DFT results

Q: What does DFT-HSE06 give for delta′-NbN [P63/mmc]?
A: The volume of the unit cell (Z = 2) is 41.79 Å³ and the volume per atom is 10.45 Å³.

Task: estimate the DFT (LDA) result for K₂WCl₆ [Fm-3m].
Answer: unit-cell volume 829.2 Å³ and number of atoms in the cell 36